First-principles data

Task: estimate the r²SCAN result for wurtz-stannite HgCu2SiSe4.
Answer: thermal expansion contribution to the band gap temperature coefficient at 300 K -0.09 meV/K, thermal-expansion term of the zero-point band-gap renormalisation -15 meV and ΔE_g(300 K) from thermal expansion (incl. zero-point) -33 meV

Q: What does PET-OMat-S (machine-learned potential) give for Al4Ru5Ti (P4/mmm) (at 2.5 GPa)?
A: The V/N is 14 Å³ per atom.

Q: What does r²SCAN+D3(BJ) give for an ultrathin sheet of NbS2H (R3m) (3 layers)?
A: The cleavage energy is 0.4 J m-2.

Q: What does r²SCAN give for IrHfLa (P4/nmm)?
A: The bulk modulus K is 102 GPa.

Task: estimate the r²SCAN+rVV10 result for tetragonal Ta2Ni(211)/tetragonal BaTiO3(210) (remark: this method failed a lab check: work of separation).
Answer: ideal work of separation (W_sep) 2.36 J m-2

Task: estimate the r²SCAN result for AlCu2LaGe (P4/nmm).
Answer: second-order elastic constant C11 188 GPa, second-order elastic constant C12 39.0 GPa, second-order elastic constant C13 74.1 GPa, second-order elastic constant C33 139 GPa, second-order elastic constant C44 70.2 GPa and second-order elastic constant C66 52.6 GPa

Q: What does HSE give for beryllium phosphorus nitride (BeP2N4) (I-42d)?
A: The E (HSE06) is 454 GPa, the G-modulus is 186.9 GPa and the K is 266 GPa.

Task: estimate the HSE result for Hf on Al's site next to S on N's site in wurtzite AlN (P63mc) (remark: at or just beyond a band edge in HSE06).
Answer: (-/0) acceptor level above the valence band 5.63 eV and (-/0) acceptor level below the conduction band -0.03 eV

Task: estimate the PBEsol+D3 result for Cu2AgSbTe4 (I-42m) (+0.75% biaxial strain in the (110) plane).
Answer: density of states N(E) averaged over approximately E_F ± 0.2 eV 0.299 states/eV per atom

Q: What does r²SCAN with HSE06 band edges give for a vanadium-site vacancy (v_V) in V2MgAg2BaO8 (P-3) (in equilibrium with the phases into which the crystal would decompose)?
A: The formation energy (charge 0, Fermi level at VBM) is 5.42 eV, the formation energy (charge -1, Fermi level at VBM) is 7.39 eV, the formation energy (charge -2, Fermi level at VBM) is 9.62 eV, the formation energy (charge -3, Fermi level at VBM) is 12.01 eV, the formation energy (charge -4, Fermi level at VBM) is 14.96 eV and the formation energy (charge -5, Fermi level at VBM) is 18.96 eV.

Task: estimate the r²SCAN result for Mn6C2N (P-31m).
Answer: fractional change in magnetic moment per fractional change in volume 0.96 and bulk modulus of elasticity 185 GPa

Q: What does r²SCAN + spin-orbit coupling give for free carriers (electrons) in SrGeOSe2 (P2_12_12_1)?
A: The S (900 K, doping 1e+18 cm⁻³) is -550 μV/K, the S (900 K, doping 1e+19 cm⁻³) is -355 μV/K, the S (900 K, doping 1e+20 cm⁻³) is -186 μV/K and the S (900 K, doping 1e+21 cm⁻³) is -100 μV/K.

Task: estimate the r²SCAN+rVV10 result for GaCuGeTe4 (I-4).
Answer: mean phonon frequency ⟨ω⟩ for Cu atoms 126 cm⁻¹, mean phonon frequency ⟨ω⟩ for Ga atoms 161 cm⁻¹, mean phonon frequency ⟨ω⟩ for Ge atoms 178 cm⁻¹ and mean phonon frequency ⟨ω⟩ for Te atoms 108 cm⁻¹

Task: estimate the r²SCAN + spin-orbit coupling result for free carriers (electrons) in vacancy-ordered double perovskite rubidium hexabromotitanate(IV) (remark: The undoped crystal's own electrons and holes change the coefficient by 10 μV/K or more up to 10¹⁸ per cm³ at 900 K, and the second set's often at heavier doping and lower temperature too. Those values hang on the gap, and on giving electrons and holes the same relaxation time. r2SCAN usually makes a gap too narrow. HSE06 gives these bands a gap of 2.51 eV).
Answer: S (300 K, doping 1e+18 cm⁻³) -734 μV/K, S (300 K, doping 1e+19 cm⁻³) -536 μV/K, S (300 K, doping 1e+20 cm⁻³) -338 μV/K and S (300 K, doping 1e+21 cm⁻³) -144 μV/K

Task: estimate the HSE06 + spin-orbit coupling result for holes in zinc-blende BeSe (F-43m).
Answer: S (300 K, doping 1e+18 cm⁻³) 483 μV/K, S (300 K, doping 1e+19 cm⁻³) 288 μV/K, S (300 K, doping 1e+20 cm⁻³) 121 μV/K and S (300 K, doping 1e+21 cm⁻³) 40 μV/K

Task: estimate the r²SCAN result for Cu5IrSc6 (Cmmm).
Answer: plasma frequency 4.24 eV, Fermi-surface rms average of v_F 4.13 ×10⁵ m/s, ρ·λ 12.1 ×10⁻¹⁶ Ω m², smallest principal plasma frequency 3.80 eV, plasma frequency along the direction where it is highest 4.77 eV and ρλ along the most favorable axis 10.1 ×10⁻¹⁶ Ω m²

Task: estimate the r²SCAN result for Au3PtTi8 (P4/mmm).
Answer: product of resistivity and electron mean free path along the least favourable axis 47.3 ×10⁻¹⁶ Ω m²

Q: What does derived from a search for surface states (r²SCAN) give for calcium pyrovanadate (Ca2V2O7) (P-1) (remark: may differ on a face or cut of like energy)?
A: The semilocal E_g(surface)/E_g(bulk) is 91 %.

Task: estimate the r²SCAN result for magnesium tantalate (MgTa2O6) (Pmn2_1).
Answer: Fröhlich α (electrons) 2.37, electron polaron binding energy E_p 200 meV and effective LO phonon energy ħω_LO 82 meV

Task: estimate the r²SCAN result for Y4Ir7Ga6 (Im-3m).
Answer: Fermi-level DOS projected onto Y 4d orbitals (per eV per Y atom) 0.31, Fermi-level DOS projected onto Ir 5d orbitals (per eV per Ir atom) 0.50, Fermi-level DOS projected onto Ga 4s orbitals (per eV per Ga atom) 0.025 and Fermi-level DOS projected onto Ga 4p orbitals (per eV per Ga atom) 0.39

Q: What does r²SCAN+rVV10 give for Pd3Ag3Te8 (R-3m)?
A: The interband part of Im ε(ω) at a photon energy of 0.5 eV is 70, the interband part of Im ε(ω) at a photon energy of 0.75 eV is 38, the interband part of Im ε(ω) at a photon energy of 1 eV is 30, the interband part of Im ε(ω) at a photon energy of 1.25 eV is 23, the interband part of Im ε(ω) at a photon energy of 1.5 eV is 19 and the interband part of Im ε(ω) at a photon energy of 2 eV is 13.

Q: What does AMSET without the carriers' screening of phonons (r²SCAN's bands fitted to HSE06's, with spin-orbit coupling) give for beryllium phosphide (Be3P2) (I-42d) (temperature: 300, bands: hse06, carriers: electrons, doping: 19)?
A: The n-type Seebeck coefficient S (10¹⁹ cm⁻³, 300 K, AMSET) is -140 μV/K, the peak n-type thermoelectric power factor S²σ at 300 K from AMSET is 6.0 μW/(cm K²), the maximum n-type power factor along the best axis at 300 K (AMSET) is 7.6 μW/(cm K²), the n-type power factor anisotropy at 300 K (AMSET, best-axis peak over worst-axis value at the same doping) is 2.7 and the ZT at optimal n-type doping (T = 300 K, assumed κ_L) is 0.17.

Q: What does r²SCAN give for the (110) surface of TiCoPtZn (F-43m) (ending in TiCoPtZn over TiCoPtZn)?
A: The local magnetic moment of the topmost Co atoms is 1.67 μ_B.

Task: estimate the r²SCAN result for CoFe5Ge6(0 1 0) (P2/m) (terminated by Fe5CoGe2 over 4 Ge and, on the other side, terminated by 4 Ge over Fe5CoGe2).
Answer: averaged surface energy E_surf 1.14 J m-2 and mean tensile surface stress τ (in-plane average) 2.5 N/m